Y4GaBi (C2/c) by r2SCAN => ΔE_hull 85 meV/atom, cohesive energy (E_coh) 4.20 eV atom⁻¹, DOS at EF 0.67 per eV per atom, bare electronic specific heat coefficient γ 9.42 mJ/(mol K²), density 6.10 g/cm3, E_form (SOC) -0.580 eV atom⁻¹